Simulation summary

Si4C3Ge in Pmm2 | LDA | cell volume V 95.53 Å³ | number of formula units Z 1
α-Sn | BLYP | cell volume V 315.8 Å³ | number of atoms in the cell 8